Calculated properties

According to DFT-r2SCAN, trigonal Na2CdTeS [P3m1, No. 156] has a volume of the unit cell of 131.8 Å³ and a number of formula units Z of 1.
At the r2SCAN+rVV10 level, tetragonal Mg5Se3 [P4/mmm, No. 123] shows a cell volume (Z = 1) of 168.3 Å³.
At the r2SCAN+U level, orthorhombic Fe7SiO12 [Fdd2, No. 43] shows a unit-cell volume (320 atoms) of 3366 Å³.
According to HSEsol, monoclinic Ca5Pb2GaBr16 [Cm, No. 8] has a unit cell volume of 1644 Å³ and a number of atoms in the cell of 48.